DFT results

* Cu1 In1 [P63/mmc, hexagonal]: r2SCAN+rVV10 plasma frequency along the a axis 9.03 eV, plasma frequency along the b axis 9.03 eV, intraband plasma frequency for c-axis polarisation 8.98 eV, maximum plasma frequency over all directions 9.03 eV